First-principles data

formula & symmetry & functional & result \\
\hline
Eu2Ir4AlSi4 & Cmcm & PBE+U & volume of the unit cell 827.6 Å³; number of formula units Z 4; volume per atom 18.81 Å³ \\
K2Sn2O3 & P42/nnm & r²SCAN & unit-cell volume 595.8 Å³; number of atoms in the cell 28 \\
Pb2Mg4I11Br & Pm & PBE+D3(BJ) & unit cell volume 638.3 Å³; number of atoms in the cell 18 \\
SmHS$_{2}$ & P2$_{1}$/m & r²SCAN & unit cell volume (8 atoms) 162.6 Å³ \\
Zr$_{2}$Ti$_{2}$N$_{3}$ & C2/m & r²SCAN & volume of the unit cell 172.3 Å³; number of atoms in the cell 14 \\
MgZr$_{3}$Ir$_{2}$NiAl$_{2}$ & Amm2 & BEEF-vdW & unit cell volume 315.6 Å³; number of formula units Z 2 \\
Ca3Al2O6 & I4/mmm & r²SCAN & conventional cell volume (Z = 2) 252.3 Å³ \\
PbCdSe2 & Pmn21 & rev-vdW-DF2 & conventional cell volume 219.5 Å³; number of formula units Z 2 \\
Be$_{2}$STe & I-42d & r2SCAN+rVV10 & cell volume V 288.5 Å³; number of formula units Z 4 \\
orthorhombic perovskite NaMgF$_{3}$ & - & r²SCAN & volume of the conventional unit cell 222.3 Å³; number of formula units Z 4 \\
CaCdAg$_{4}$S$_{4}$ & C2/m & AM05 & cell volume V (Z = 2) 393.5 Å³ \\
WAu$_{2}$Ag & P4/mmm & vdW-DF3-opt1 & cell volume V (4 atoms) 66.36 Å³ \\
Zr$_{4}$CN$_{3}$ & Pm-3m & r²SCAN & cell volume V (8 atoms) 98.40 Å³; volume per atom 12.30 Å³ \\
Mg3AuN & Pm-3m & optB88-vdW & conventional cell volume (5 atoms) 76.34 Å³; volume per atom 15.27 Å³ \\
In$_{4}$Ga$_{3}$P$_{6}$As & Cm & r²SCAN & unit cell volume 662.0 Å³; number of formula units Z 2 \\
YCoGeH$_{2}$ & P-6m2 & r2SCAN+rVV10 & unit cell volume 173.8 Å³; number of atoms in the cell 15 \\